r2SCAN+U, quasi-harmonic to first order, at constant pressure predicts that Al<sub>3</sub>CrO<sub>6</sub> (space group R3, no. 146) has a r2SCAN+U isobaric heat capacity at room temperature of 165 J/(mol K).

r2SCAN+U, quasi-harmonic to first order, at constant pressure, with the electrons' part, if any gives Cs<sub>2</sub>PbMnF<sub>6</sub> (space group Fm-3m, no. 225) a r2SCAN+U isobaric heat capacity at room temperature of 239 J/(mol K).

r2SCAN+U, quasi-harmonic to first order, at constant pressure gives Li<sub>2</sub>MnTeO<sub>6</sub> (space group P-31c, no. 163) a r2SCAN+U isobaric heat capacity at room temperature of 181 J/(mol K).

r2SCAN+U, quasi-harmonic to first order, at constant pressure, with the electrons' part, if any predicts that BeMnF4 (space group I41/amd) has a r2SCAN+U isobaric heat capacity at room temperature of 117.0 J/(mol K).

r2SCAN+U+rVV10, quasi-harmonic to first order, at constant pressure gives Rb<sub>2</sub>NiMnCl<sub>6</sub> (space group P4/mmm, no. 123) a r2SCAN+U isobaric heat capacity at room temperature of 247 J/(mol K).